Simulation summary

We ran r²SCAN on NbTiC2 [R3m] and found that its lowest optical phonon at the zone centre (negative if imaginary) is 186.7 cm⁻¹.

We ran PBEsol on LaZrCu2Ga2 [P-6m2] and found that its lowest optical phonon at the zone centre (negative if imaginary) is 72.76 cm⁻¹, its resistivity from phonons at 300 K (in the basal plane) is 91.66 μΩ cm, its resistivity from phonons at 300 K (along c) is 209.5 μΩ cm, its electron-phonon coupling constant λ is 0.865 and its electrons' mean free path at 300 K is 2.608 nm.

When Rh5Mg [P-62m] (ε_biax = +2% in the (0001) plane) is calculated with r²SCAN, the lowest optical phonon at the zone centre (negative if imaginary) is 122.3 cm⁻¹.

When CsKS [R-3m] is calculated with PBEsol, the lowest optical phonon at the zone centre (negative if imaginary) is 47.92 cm⁻¹.

We ran PET-OMat-S (machine-learned potential) on Cu2GeSe2Te [Imm2] and found that its lowest optical phonon at the zone centre (negative if imaginary) is 51.23 cm⁻¹.

When YAg5Ba2Se5S [Cm] is calculated with SevenNet-0 (machine-learned potential), the lowest optical phonon at the zone centre (negative if imaginary) is 25.89 cm⁻¹.

We ran HSE06 on In2GaAlAs3P [Cm] (-1% biaxial strain in the (001) plane) and found that its lowest optical phonon at the zone centre (negative if imaginary) is 53.19 cm⁻¹.

We ran HSE12s on InZnSr4 [P4/mmm] and found that its lowest optical phonon at the zone centre (negative if imaginary) is 34.87 cm⁻¹.

We ran PBEsol on B6P [R-3m] (15 GPa) and found that its lowest optical phonon at the zone centre (negative if imaginary) is 323.2 cm⁻¹, its mean lattice thermal conductivity at 300 K is 251.0 W/(m K), its lattice thermal conductivity across the c axis at 300 K is 267.2 W/(m K), its lattice thermal conductivity along the c axis at 300 K is 218.6 W/(m K) and its mean lattice thermal conductivity at 300 K with a single isotope of each element is 285.6 W/(m K). In the lab, B6P (R-3m) at ambient pressure shows a thermal conductivity of 0.38 W/(cm K) (polycrystal, 298 K, impure oligocrystalline sample). In the lab, B6P (rhombohedral, R-3m) at ambient pressure shows a thermal conductivity of 0.38 W/(cm K).

We ran PET-OMAD-S+D3(BJ) (machine-learned potential) on ZnK4Sb2 [R-3m] (ε_biax = +2% in the (10-10) plane) and found that its lowest optical phonon at the zone centre (negative if imaginary) is 25.91 cm⁻¹.

When MoPt5 [Cmmm] is calculated with r²SCAN, the lowest optical phonon at the zone centre (negative if imaginary) is 91.04 cm⁻¹.

We ran r²SCAN on Ni3V2 [I4/mmm] and found that its lowest optical phonon at the zone centre (negative if imaginary) is 125.4 cm⁻¹.

We ran PBEsol on TiPdZnAl [F-43m] and found that its lowest optical phonon at the zone centre (negative if imaginary) is 121.5 cm⁻¹.

When HfV2NiSi4 [Pm] is calculated with MACE-MPA-0 (machine-learned potential), the lowest optical phonon at the zone centre (negative if imaginary) is 93.65 cm⁻¹.

We ran MACE-MPA-0 (machine-learned potential) on NbHfSi2C4 [P3m1] and found that its lowest optical phonon at the zone centre (negative if imaginary) is 43.65 cm⁻¹.

We ran PET-MAD-S 1.6 (machine-learned potential) on ZnPd7 [Fm-3m] and found that its lowest optical phonon at the zone centre (negative if imaginary) is 63.84 cm⁻¹.